Q: What does MACE-MPA-0 (machine-learned potential) give for Rh3In4 (R-3m)?
A: The cell volume V (hexagonal axes) is 396.5 Å³ and the number of formula units Z is 3.

Q: What does PET-OMAD-S (machine-learned potential) give for YSc6N7 (I4/mmm)?
A: The cell volume V is 326.0 Å³, the number of formula units Z is 2 and the volume per atom is 11.64 Å³.